Calculated properties

Calculations on a Vac_P center in monoclinic Sb4(P2Se6)3 (space group P2_1/c) (at (0.25, 0.65, 0.69), Wyckoff 4e, for the growth condition that minimizes the defect's E_f) with r²SCAN+rVV10 with HSE06 band edges yield an E_form (EF at midgap) of 1.11 eV. With r²SCAN with HSE06 band edges, we obtain for a Vac_As center in orthorhombic MgSiAsP (space group I2_12_12_1) (Δμ at the growth limit of lowest defect ΔHf) an E_form (EF at midgap) of 2.79 eV. Calculations on a Tb_Na center in NASICON-type NaSn2(PO4)3 (space group R-3c) (Δμ at the growth limit of lowest defect ΔHf) with r²SCAN with HSE06 band edges (remark: further charges may be stable) yield an E_form (EF at midgap) of 1.47 eV. With r²SCAN with HSE06 band edges, we obtain for a Vac_N center in monoclinic Ho2Si4CN6 (space group P2_1/c) (at (0.26, 0.53, 0.78), Wyckoff 4e, for the growth condition that minimizes the defect's E_f) (remark: further charges may be stable) an E_form (EF at midgap) of 1.35 eV.